Simulation summary

Task: estimate the r2SCAN+rVV10 result for vacancy-ordered double perovskite Cs2TcCl6.
Answer: magnetic ordering temperature in the mean-field approximation 10 K, Weiss temperature -31 K, spin wave (SW) bandwidth W_SW 3.6 meV and highest magnon speed 2.8 km/s

Q: What does r2SCAN give for Ir2 Mn1 Zr3 (space group P4/mmm, tetragonal)?
A: The magnetic ordering temperature in the mean-field approximation is 1330 K, the Weiss temperature is 1290 K and the spin wave (SW) bandwidth W_SW is 418 meV.

Task: estimate the r2SCAN result for Ba2 Mn1 S6 Ti1 (space group R-3m, rhombohedral).
Answer: magnetic ordering temperature in the mean-field approximation 36 K and Weiss temperature -6.3 K

Task: estimate the r2SCAN result for AgZrF6 (space group P-1).
Answer: magnetic ordering temperature in the mean-field approximation 17 K, Weiss temperature -18 K, spin wave (SW) bandwidth W_SW 9.5 meV, highest magnon speed 9.7 km/s and slowest magnon speed 0.66 km/s

Q: What does r2SCAN give for Ni1 Te4 Ti2 (space group C2/m, monoclinic)?
A: The magnetic ordering temperature in the mean-field approximation is 193 K, the Weiss temperature is -220 K and the spin wave (SW) bandwidth W_SW is 272 meV.

Task: estimate the r2SCAN+rVV10 result for Sb1 Se3 V1 (space group Pnma, orthorhombic).
Answer: magnetic ordering temperature in the mean-field approximation 1240 K, Weiss temperature 1240 K and spin wave (SW) bandwidth W_SW 553 meV

Q: What does r2SCAN give for BaCaMnS3 (space group Cmcm)?
A: The magnetic ordering temperature in the mean-field approximation is 218 K, the Weiss temperature is -304 K, the spin wave (SW) bandwidth W_SW is 28 meV, the highest magnon speed is 17 km/s and the slowest magnon speed is 1.3 km/s.

Q: What does r2SCAN give for Ga2 Ru1 Sc8 (space group C2/m, monoclinic)?
A: The magnetic ordering temperature in the mean-field approximation is 282 K, the Weiss temperature is 282 K and the spin wave (SW) bandwidth W_SW is 181 meV.

Task: estimate the r2SCAN+rVV10 result for Be1 K1 Te3 V1 (space group P21/m, monoclinic).
Answer: magnetic ordering temperature in the mean-field approximation 1090 K, Weiss temperature 1090 K and spin wave (SW) bandwidth W_SW 438 meV

Q: What does r2SCAN give for Hf2 O9 Sc1 Sr3 (space group P-3m1, trigonal)?
A: The magnetic ordering temperature in the mean-field approximation is 112 K, the Weiss temperature is 112 K and the spin wave (SW) bandwidth W_SW is 774 meV.

Task: estimate the r2SCAN result for Ca2RuIrO6 (space group C2/m).
Answer: magnetic ordering temperature in the mean-field approximation 244 K, Weiss temperature -205 K, spin wave (SW) bandwidth W_SW 96 meV and highest magnon speed 33 km/s